cubic Li2TiF4 (Fd-3m, #227) was studied in r2SCAN+U, where its unit cell volume equals 622.2 Å³ and its number of formula units Z equals 8. Zr2CN (R-3m) was studied in DFT (r2SCAN), where its unit cell volume (hexagonal axes) equals 150.8 Å³ and its number of atoms in the cell equals 12. Within DFT (r2SCAN), monoclinic Ni3Si7P10 (C2, #5) is found to have a unit cell volume (40 atoms) of 691.2 Å³. Within hybrid DFT (HSE06), rhombohedral Ga5P2As2Sb (R3m, #160) is found to have a unit cell volume (hexagonal axes, 30 atoms) of 690.6 Å³. AgAuCdSiS4 (I-4) was studied in PET-OMat-S (machine-learned potential), where its unit cell volume (Z = 2) equals 361.5 Å³. Within r2SCAN+D4, rhombohedral Si2H3F5 (R3m, #160) is found to have a unit cell volume (hexagonal axes) of 442.2 Å³ and a number of atoms in the cell of 30. hexagonal ScMgIn (P6_3/mmc, #194) was studied in DFT (PBEsol), where its unit cell volume (6 atoms) equals 129.1 Å³. tetragonal MgZnSe2 (P-4m2, #115) was studied in DFT (PBEsol), where its unit cell volume equals 96.95 Å³, its number of formula units Z equals 1 and its volume per atom equals 24.24 Å³. tetragonal Al2PAs (P-4m2, #115) was studied in DFT (PBE), where its unit cell volume equals 88.79 Å³ and its number of formula units Z equals 1. Tl2OCl3 (P-3m1) was studied in vdW-DF3-opt2, where its unit cell volume (Z = 2) equals 291.6 Å³. tetragonal palladium oxide (P4_2/mmc, #131) was studied in DFT (PBEsol), where its unit cell volume equals 49.15 Å³ and its number of atoms in the cell equals 4. trigonal LiYNi2Ge2 (P-3m1, #164) was studied in DFT (r2SCAN), where its unit cell volume equals 92.76 Å³, its number of formula units Z equals 1 and its volume per atom equals 15.46 Å³. Within r2SCAN+D3(BJ), orthorhombic AuScF4 (Cmmm, #65) is found to have a unit cell volume of 193.7 Å³ and a number of atoms in the cell of 12. Within DFT (r2SCAN), orthorhombic BaCu2GeS4 (I222, #23) is found to have a unit cell volume of 367.2 Å³ and a number of atoms in the cell of 16. Within PET-MAD-S 1.6 (machine-learned potential), trigonal Ti3VC2P2 (P3m1, #156) is found to have a unit cell volume of 97.01 Å³, a number of atoms in the cell of 8 and a volume per atom of 12.13 Å³. Within DFT (r2SCAN), tetragonal Mn2ZnGa (I4/mmm, #139) is found to have a unit cell volume (Z = 2) of 113.4 Å³. Within DFT (PBEsol), CuAg2Zn3 (P4/mmm) is found to have a unit cell volume (6 atoms) of 85.26 Å³. orthorhombic Sn2Pb3Si3 (Cmm2, #35) was studied in vdW-DF-cx, where its unit cell volume (Z = 2) equals 505.0 Å³. SrMgYTaO6 (F-43m) was studied in DFT (r2SCAN), where its unit cell volume equals 489.4 Å³ and its number of atoms in the cell equals 40. tetragonal Ag2ScGaS4 (I-42m, #121) was studied in DFT (PBEsol), where its unit cell volume (16 atoms) equals 352.6 Å³ and its volume per atom equals 22.04 Å³. Within PET-OMat-S (machine-learned potential), cubic HfZrMn4 (F-43m, #216) is found to have a unit cell volume of 342.4 Å³ and a number of formula units Z of 4. hexagonal Hf4C2AsTe (P-6m2, #187) was studied in DFT (PBEsol), where its unit cell volume (8 atoms) equals 129.9 Å³ and its volume per atom equals 16.23 Å³. Within DFT (r2SCAN), Ti5In4Al (P4/mmm) is found to have a unit cell volume (10 atoms) of 185.3 Å³. Within hybrid DFT (HSE06), pseudowollastonite-type BaGeO3 (C2/c) is found to have a unit cell volume (Z = 12) of 1100 Å³.